First-principles data

SnS2 (P42/nmc); r2SCAN+D3(BJ)-ATM; volume of the conventional unit cell: 156.4 Å³; number of formula units Z: 2; volume per atom: 26.07 Å³
rhombohedral Mg₂TiSiO₆ (R3, #146); MACE-MPA-0 (machine-learned potential); volume of the conventional unit cell (hexagonal axes): 293.8 Å³; number of atoms in the cell: 30
rhombohedral BiCu₃Mg₂O₆ (R3̄c, #167); r²SCAN; volume of the conventional unit cell (hexagonal axes): 903.6 Å³; number of formula units Z: 6; volume per atom: 12.55 Å³
Sc2ON (P4/mmm); r²SCAN; volume of the conventional unit cell: 44.44 Å³; number of formula units Z: 1
orthorhombic Pb₄TiRuO₈ (Cmmm, #65); PBEsol; volume of the conventional unit cell (28 atoms): 387.7 Å³; volume per atom: 13.85 Å³
tetragonal Ca₂Y₄AlGaO₂ (I4/mmm, #139); PBEsol; volume of the conventional unit cell: 408.7 Å³; number of atoms in the cell: 20
hexagonal LaO(OH) (P6₃mc, #186); r2SCAN+rVV10; volume of the conventional unit cell (8 atoms): 98.40 Å³
tetragonal LaMn₂Au₄ (I4/mmm, #139); r²SCAN; volume of the conventional unit cell: 271.9 Å³; number of atoms in the cell: 14